{"compound": "Sr₀.₂₅Ca₀.₇₅V₃O₇", "space_group": "Pnma", "system": "random-alloy phase", "method": "r2SCAN+U", "average magnitude of the local V spin moment (atomic spheres) [μB]": 0.70}
{"compound": "VTiO₃", "space_group": "C2/c", "system": "random-alloy phase", "method": "r2SCAN+U", "average magnitude of the local V spin moment (atomic spheres) [μB]": 1.90, "average magnitude of the local Ti spin moment (atomic spheres) [μB]": 0.11}
{"compound": "LaV₀.₂₅Rh₀.₇₅O₃", "space_group": "Pnma", "system": "random-alloy phase", "method": "r2SCAN+U", "average magnitude of the local V spin moment (atomic spheres) [μB]": 1.45}
{"compound": "Mn₅Si₁.₅Ge₁.₅", "space_group": "P6₃/mcm", "system": "random-alloy phase", "method": "r²SCAN", "average magnitude of the local Mn spin moment (atomic spheres) [μB]": 3.00, "average magnitude of the local Ge spin moment (atomic spheres) [μB]": 0.16, "average magnitude of the local Si spin moment (atomic spheres) [μB]": 0.18}
{"compound": "Cu₂Zn₀.₅Fe₀.₅SiS₄", "space_group": "Pmn2₁", "system": "random-alloy phase", "method": "r²SCAN", "average magnitude of the local Fe spin moment (atomic spheres) [μB]": 3.21}
{"compound": "SrMo0.5Co0.5O3", "space_group": "Pm-3m", "system": "random alloy", "method": "r2SCAN+U", "average magnitude of the local Co spin moment (atomic spheres) [μB]": 2.37, "average magnitude of the local Mo spin moment (atomic spheres) [μB]": 0.19}
{"compound": "Au₀.₂₅Fe₀.₇₅", "space_group": "Im3̄m", "system": "random-alloy phase", "method": "r²SCAN", "average magnitude of the local Au spin moment (atomic spheres) [μB]": 0.12, "average magnitude of the local Fe spin moment (atomic spheres) [μB]": 2.95}
{"compound": "LuV₀.₅Cr₀.₅O₃", "space_group": "Pnma", "system": "random-alloy phase", "method": "r2SCAN+U", "average magnitude of the local Cr spin moment (atomic spheres) [μB]": 2.38, "average magnitude of the local V spin moment (atomic spheres) [μB]": 1.47}
{"compound": "Cr0.75Ti0.25B2", "space_group": "P6/mmm", "system": "random alloy", "method": "r²SCAN", "average magnitude of the local Cr spin moment (atomic spheres) [μB]": 1.89}